{"compound": "CaNi5", "space_group": "No. 74", "method": "r²SCAN", "on-site magnetic moment m_Ca [Bohr magnetons]": -0.05}
{"compound": "Rb3Ac3UTe8", "space_group": "No. 166", "method": "r²SCAN+rVV10", "on-site magnetic moment m_U [Bohr magnetons]": 2.16}
{"compound": "Ti2TaW", "space_group": "No. 74", "method": "r²SCAN", "on-site magnetic moment m_W [Bohr magnetons]": -0.03}
{"compound": "Ba2Cu2FeO6", "space_group": "No. 166", "method": "r²SCAN+U", "on-site magnetic moment m_Cu [Bohr magnetons]": -0.57, "on-site magnetic moment m_Fe [Bohr magnetons]": 3.81, "on-site magnetic moment m_O [Bohr magnetons]": -0.15}